| Formula | Symmetry | Case | Functional | Sommerfeld constant [mJ/(mol K²)] | measured |
|---|---|---|---|---|---|
| L10 NiPt | P4/mmm | +1.2% biaxial strain in the (100) plane | PBEsol+DMFT | 15.050 | unstrained Pt0.5Ni0.5 (alloy, disordered fcc, Fm-3m): Sommerfeld coefficient 12.81 mJ/(mol K²) (polycrystal, disordered, low-temperature specific heat) |
| ordered Mo0.5W0.5Al5 | No. 149 | SL with (m, n) = (1, 1) | PBEsol+DMFT | 2.442 | - |